Simulation summary

formula, method, remark, result
deuterium dissolved in Pd with 1000 ppm of vacant lattice sites under +0.8 GPa at 180 °C, PBE with harmonic transition-state theory and trapping, positive pressure is hydrostatic tension, log₁₀[D_app/(m² s⁻¹)] -9.512
H in a dilute Rh–Ti alloy (10000 ppm Ti) subjected to +1.5 GPa at 150 °C, PBE with harmonic transition-state theory and trapping, positive pressure is hydrostatic tension, log₁₀[D_app/(m² s⁻¹)] -11.99; log10 permeability (mol/m/s/Pa^0.5) -14.63